Computed values

r2SCAN+U gives TlMnF<sub>4</sub>·H<sub>2</sub>O [C2/c, #15] an O–H nearest-neighbor distance of 0.98 angstrom, a H–F nearest-neighbor distance of 1.70 angstrom, a Mn–F nearest-neighbor distance of 1.82 angstrom and a Tl–F nearest-neighbor distance of 2.71 angstrom.